{"compound": "cubic TiZrZn2", "space_group": "Fm-3m, cubic", "method": "SOGGA", "conventional cell volume [Å³]": 261.0, "number of atoms in the cell": 16}
{"compound": "HfTi2GeO8", "space_group": "Pmmm", "method": "GGA-PBE", "conventional cell volume (Z = 1) [Å³]": 131.9, "volume per atom [Å³]": 10.99}
{"compound": "Mo4AsP7", "space_group": "P1", "method": "PET-OMat-S (machine-learned potential)", "conventional cell volume [Å³]": 180.8, "number of atoms in the cell": 12, "volume per atom [Å³]": 15.06}
{"compound": "hexagonal CaCdOTe", "space_group": "P63mc, hexagonal", "method": "MACE-MPA-0+D3(BJ) (machine-learned potential)", "conventional cell volume (Z = 2) [Å³]": 185.6, "volume per atom [Å³]": 23.20}
{"compound": "orthorhombic ZrPtSi", "space_group": "Pnma, orthorhombic", "method": "r²SCAN", "conventional cell volume [Å³]": 196.2, "number of atoms in the cell": 12}
{"compound": "MgMoN2", "space_group": "P63/mmc", "method": "r²SCAN", "conventional cell volume (Z = 2) [Å³]": 77.12}
{"compound": "tetragonal Mg4Ni3In", "space_group": "P4/mmm, tetragonal", "method": "r²SCAN", "conventional cell volume (8 atoms) [Å³]": 124.8}
{"compound": "tetragonal WMo5Al2", "space_group": "P-4m2, tetragonal", "method": "SOGGA11", "conventional cell volume (8 atoms) [Å³]": 121.7}
{"compound": "monoclinic TiFe2Pt8", "space_group": "C2/m, monoclinic", "method": "r²SCAN", "conventional cell volume [Å³]": 325.8, "number of formula units Z": 2, "volume per atom [Å³]": 14.81}
{"compound": "hexagonal BeO", "space_group": "P63/m, hexagonal", "method": "r²SCAN", "conventional cell volume (12 atoms) [Å³]": 97.41}
{"compound": "rhombohedral KCd2IO6", "space_group": "R3, rhombohedral", "method": "r²SCAN", "conventional cell volume (hexagonal axes) [Å³]": 429.0, "number of atoms in the cell": 30}
{"compound": "tetragonal Ga2SnTe", "space_group": "I-42d, tetragonal", "method": "r2SCAN+rVV10", "conventional cell volume [Å³]": 472.6, "number of atoms in the cell": 16}